Computed values

1. RuTiSrBaO$_{6}$ (F$\bar{4}$3m, No. 216): HSE03 conventional cell volume (Z = 4) 490.1 Å³
2. In (Im-3m): DFT (LDA) unit cell volume 49.18 Å³, number of atoms in the cell 2
3. CoHf$_{2}$Ge$_{2}$ (P4/mbm, No. 127): DFT (r2SCAN) unit-cell volume (Z = 2) 162.7 Å³, volume per atom 16.27 Å³
4. InCdMoF$_{6}$ (P312, No. 149): PET-OMat-S (machine-learned potential) unit cell volume 173.2 Å³, number of formula units Z 1
5. BaPbTi2O6 (I4mm): r2SCANh unit cell volume 259.0 Å³, number of formula units Z 2, volume per atom 12.95 Å³
6. Ta3W4B2 (Cmmm): DFT (r2SCAN) cell volume V (18 atoms) 253.1 Å³
7. RbCl$_{2}$ (I4/mmm, No. 139): hybrid DFT (HSE06) volume of the conventional unit cell (12 atoms) 464.4 Å³
8. Al6Si5 (R-3c): DFT-PBEsol volume of the unit cell (hexagonal axes, 66 atoms) 1257 Å³, volume per atom 19.04 Å³
9. ZnMgSe$_{2}$ (R$\bar{3}$m, No. 166): DFT-PBEsol volume of the unit cell (hexagonal axes) 231.4 Å³, number of formula units Z 3
10. CoRuScP$_{2}$ (I$\bar{4}$m2, No. 119): MS1 unit cell volume 135.9 Å³, number of formula units Z 2, volume per atom 13.59 Å³
11. Co$_{2}$CaP$_{2}$ (I4/mmm, No. 139): DFT-PBE unit cell volume 143.1 Å³, number of formula units Z 2
12. thallic phosphate (TlPO$_{4}$) (Pnma, No. 62): r2SCAN+rVV10 unit cell volume (24 atoms) 316.1 Å³, volume per atom 13.17 Å³
13. Sc$_{4}$C$_{3}$N (Pm$\bar{3}$m, No. 221): DFT (LDA) volume of the unit cell (Z = 1) 94.63 Å³, volume per atom 11.83 Å³
14. GeSnO4 (C2): DFT (r2SCAN) unit-cell volume 451.2 Å³, number of formula units Z 4, volume per atom 18.80 Å³
15. PtRhRuW (Pmmm, No. 47): DFT (r2SCAN) unit-cell volume 57.62 Å³, number of atoms in the cell 4
16. Cu$_{2}$MoTi (Pmn2$_{1}$, No. 31): vdW-DF cell volume V (Z = 2) 117.0 Å³